Computed values

Compound	Space group	Case	Functional	Remark	E_f [eV/atom]	experimental value
Mg2Ir2In	#127	-	r²SCAN	-	-0.33	-
orthorhombic hexachloroethane	-	-	r2SCAN+rVV10	-	-0.30	-
Tl2HSCl	P4mm	-	PET-OMat-S (machine-learned potential)	-	-0.59	-
Y5Ga3	#140	-	r²SCAN	-	-0.60	-
V2CoPt3	Cmmm	-	r²SCAN	-	-0.48	-
Li3CmTe3	R-3	-	r2SCAN+rVV10	-	-1.30	-
Eu2ZnIn3	#8	-	PET-OMat-S (machine-learned potential)	-	-0.46	-
CuAg2Au9	#123	-	r²SCAN	-	-0.04	-
Cu2CdGeS4 (copper cadmium germanium sulfide)	#121	-	HSE	-	-0.52	-
KNa3Al4Si4O16	P63	-	r²SCAN	-	-2.99	-
Ba2Pt6SnSb	#12	-	r²SCAN	-	-0.72	-
Ge2CSn3Si2	#8	-	mBEEF	doubtful: it includes the strain energy of another functional's geometry	0.32	-
LiBa2GaSe4	P21/m	-	r2SCAN+rVV10	-	-1.73	-
YBiAlTe3	#164	-	r2SCAN+D4	-	-0.86	-
2H-WS2	P63/mmc	-	rev-vdW-DF2	-	-0.89	formation enthalpy = -62 kcal/mol (298 K)
YPdGa	#189	-	TM	doubtful: it includes the strain energy of another functional's geometry	-0.87	-
AgPbSeF	#129	-	GGA-PBEsol	-	-1.03	-
Ca11ZrC24	#12	-	r2SCANh	-	-0.14	-
Fe5Ga	Cmmm	-	r²SCAN	-	-0.07	-
palmierite-type barium orthovanadate	-	-	GGA-PBEsol	-	-2.95	-
CaPt3P2F2	Pc	-	r²SCAN	-	-1.58	-
K2TeSe2	Cmc21	-	r2SCAN+rVV10	-	-0.98	-
wurtzite manganese monoxide	-	-	r2SCAN+U	-	-1.97	MnO (rock-salt, Fm-3m): formation enthalpy = -384.8 kJ/mol (298 K)
S (sulphur)	#152	spin-paired calculation	r2SCAN+rVV10	-	0.04	S (monoclinic, P21/c): formation enthalpy = 0.3 kJ/mol (298 K, relative to rhombic S)